crystal & space group & method & result \\
\hline
Ca1 Ru1 Sb2 Te6 & #31 & r²SCAN & conventional cell volume 2494 Å³; number of atoms in the cell 80; volume per atom 31.18 Å³ \\
Cs2 Sb1 & #62 & HSE06+D3 & conventional cell volume 1062 Å³; number of atoms in the cell 24 \\
Hf1 N4 Ti1 Zr2 & #123 & PET-OMat-S (machine-learned potential) & conventional cell volume 91.86 Å³; number of formula units Z 1 \\
As1 Co1 S1 & #31 & OFR2 & conventional cell volume (6 atoms) 86.90 Å³ \\
B1 AgCl & - & GFN1-xTB (tight binding) & conventional cell volume (8 atoms) 173.7 Å³ \\
Be2Si6H11 & P-1 & r²SCAN & conventional cell volume 1252 Å³; number of atoms in the cell 76 \\
HfWO5 & Amm2 & PET-OMAD-S (machine-learned potential) & conventional cell volume (Z = 2) 196.3 Å³; volume per atom 14.02 Å³ \\
Cu2 Mg1 Si2 Sr1 & #164 & PET-OMat-S (machine-learned potential) & conventional cell volume (6 atoms) 111.0 Å³ \\